Task: estimate the BEEF-vdW result for orthorhombic VWIr$_2$ in Imma.
Answer: density of states within about 0.4 eV of the Fermi level 0.746 states/eV per atom

Q: What does hybrid DFT (HSE06) give for Rh4CuAl5 in P4/mmm?
A: The density of states within about 0.4 eV of the Fermi level is 0.172 states/eV per atom.

Task: estimate the HSE12s result for the $\mathrm{V_{Si}}^{0}$ defect in tetragonal ordered CdSn$_{0.5}$Si$_{0.5}$As$_2$ in I$\bar{4}$2m (32-atom host supercell).
Answer: density of states within about 0.4 eV of the Fermi level 0.305 states/eV per atom

Task: estimate the DFT-PBEsol result for YZrCoNiAl in Pmm2 (1 + 1 superlattice).
Answer: density of states within about 0.4 eV of the Fermi level 0.938 states/eV per atom

Task: estimate the r²SCAN+SOC result for In substituting for Ga in Zn2Ga in I4/mmm (1 in 9).
Answer: density of states within about 0.4 eV of the Fermi level 0.236 states/eV per atom

Task: estimate the vdW-DF2 result for orthorhombic MgYScPt$_2$ in F222.
Answer: density of states within about 0.4 eV of the Fermi level 0.739 states/eV per atom

Task: estimate the DFT (LDA) result for chromium gallium carbide MAX phase.
Answer: density of states within about 0.4 eV of the Fermi level 0.901 states/eV per atom

Q: What does DFT-PBEsol give for monoclinic Au$_3$GaTe$_2$Se$_2$ in Cm (2/2 SL)?
A: The density of states within about 0.4 eV of the Fermi level is 0.489 states/eV per atom.

Task: estimate the DFT-PBEsol result for the $\mathrm{Pb_{Fe}}$ defect (next to 8 Fe) in cubic Fe$_{11}$Si$_5$ in Pm$\bar{3}$m (site fraction 1/22).
Answer: density of states within about 0.4 eV of the Fermi level 0.732 states/eV per atom, spin polarisation near the Fermi level 33.56 %, net spin moment of the cell 20.26 μB and largest spin moment on one atom 2.610 μB

Q: What does DFT-PBEsol give for CaCdCu4O6 in Pmm2 (+1% biaxial strain in the (001) plane, other dimensions held)?
A: The density of states within about 0.4 eV of the Fermi level is 0.295 states/eV per atom, the energy relative to the unstrained cell is 1.498 meV/atom and the mean in-plane stress, positive in tension is 2.329 GPa.

Q: What does DFT (LDA) give for Ta2AsP in Imm2 (3 + 3 superlattice)?
A: The density of states within about 0.4 eV of the Fermi level is 0.204 states/eV per atom.

Task: estimate the r²SCAN+SOC result for Nb3Au in Pm-3n.
Answer: density of states within about 0.4 eV of the Fermi level 1.137 states/eV per atom

Q: What does DFT (r2SCAN) give for the $\mathrm{Mn_{Ti}}$ defect (site 4 of 5) in orthorhombic Ti$_5$GeSi$_2$ in Ama2 (site fraction 1/20)?
A: The density of states within about 0.4 eV of the Fermi level is 0.634 states/eV per atom, the spin polarisation near the Fermi level is 2.24 %, the net spin moment of the cell is 3.721 μB and the largest spin moment on one atom is 3.674 μB.

Task: estimate the DFT (r2SCAN) result for a neutral O vacancy (next to 2 Ti) in Sr4TaTi3O12 in Im-3m (40-atom cell).
Answer: density of states within about 0.4 eV of the Fermi level 0.250 states/eV per atom

Q: What does HSE06+D3(BJ) give for trigonal ordered WTiS$_{3.5}$Se$_{0.5}$ in P3m1 ((0001)-plane biaxial strain: +3%)?
A: The density of states within about 0.4 eV of the Fermi level is 0.203 states/eV per atom, the energy relative to the unstrained cell is 26.35 meV/atom and the mean in-plane stress, positive in tension is 7.598 GPa.

Task: estimate the r²SCAN+SOC result for the $\mathrm{Ag_{i}}^{0}$ defect in tetragonal Y$_4$Ag in I4/m (25-atom host supercell).
Answer: density of states within about 0.4 eV of the Fermi level 1.250 states/eV per atom

Q: What does DFT (r2SCAN) give for cubic MnCr$_3$Pt$_{12}$ in Im$\bar{3}$m?
A: The density of states within about 0.4 eV of the Fermi level is 1.042 states/eV per atom, the spin polarisation near the Fermi level is 46.50 %, the shear modulus (Hill average) is 91.70 GPa, the Young's modulus (Hill average) is 243.6 GPa, the highest zone-centre vibration of the computed cell is 214.3 cm⁻¹ and the largest spin moment on one atom is 4.158 μB.

Task: estimate the vdW-DF3-opt2 result for Ta5MoN6 in Imm2.
Answer: density of states within about 0.4 eV of the Fermi level 0.288 states/eV per atom

Q: What does DFT (r2SCAN) give for trigonal Sc$_2$Ir$_3$Ga in P$\bar{3}$m1?
A: The density of states within about 0.4 eV of the Fermi level is 0.147 states/eV per atom.

Task: estimate the DFT (r2SCAN) result for tetragonal MnFe$_9$CoPt in P4mm.
Answer: density of states within about 0.4 eV of the Fermi level 0.586 states/eV per atom, spin polarisation near the Fermi level -53.06 % and largest spin moment on one atom 3.343 μB

Task: estimate the AM05 result for the $\mathrm{Co_{Ni}}$ defect (next to 9 Ni and 3 Pd) in rhombohedral PtPdNi$_2$ in R$\bar{3}$m (Co doping level: 25%).
Answer: density of states within about 0.4 eV of the Fermi level 1.433 states/eV per atom, spin polarisation near the Fermi level -44.43 %, net spin moment of the cell 4.313 μB and largest spin moment on one atom 1.845 μB

Task: estimate the DFT-PBEsol result for orthorhombic Co$_5$Pd$_2$ in Immm (ISPIN = 1).
Answer: density of states within about 0.4 eV of the Fermi level 2.195 states/eV per atom

Q: What does BEEF-vdW give for the $\mathrm{V_{O}}^{0}$ defect (site 1 of 3) in tetragonal Sr$_3$Nb$_2$O$_7$ in I4/mmm (24-atom host supercell)?
A: The density of states within about 0.4 eV of the Fermi level is 0.436 states/eV per atom.

Q: What does DFT-PBEsol give for a neutral Ag vacancy in Au5Ag4 in I4/mmm (27-atom cell)?
A: The density of states within about 0.4 eV of the Fermi level is 0.246 states/eV per atom.